When HoAuPb in F-43m, no. 216 is calculated with r²SCAN, the conventional cell volume is 308.3 Å³ and the number of formula units Z is 4.
When CsBeF3 in Ama2 is calculated with r2SCAN0, the conventional cell volume is 378.8 Å³ and the number of formula units Z is 4.
We ran GGA-PBEsol on SrCuCrAs2 in F222, no. 22 and found that its conventional cell volume (20 atoms) is 388.9 Å³.
When vanadium disulfide in I-4m2, no. 119 is calculated with r2SCAN+rVV10, the conventional cell volume is 427.7 Å³, the number of atoms in the cell is 24 and the volume per atom is 17.82 Å³.
We ran r²SCAN on orthorhombic calcium titanium oxide and found that its conventional cell volume is 222.8 Å³ and its number of atoms in the cell is 20.
When SiO2 in P6222 is calculated with GGA-PBEsol, the conventional cell volume (9 atoms) is 124.5 Å³.
When CoNiSi2 in Pmm2 is calculated with GGA-PBEsol, the conventional cell volume (Z = 1) is 44.34 Å³ and the volume per atom is 11.08 Å³.
We ran r²SCAN on Cs3CdH5 in I4/mcm and found that its conventional cell volume (36 atoms) is 891.0 Å³ and its volume per atom is 24.75 Å³.